Q: What does r2SCAN give for RhP3O9 (P-1)?
A: The energy above hull is 0.0 meV/atom, the cohesive energy is 5.17 eV/atom and the density is 3.13 g/cm³.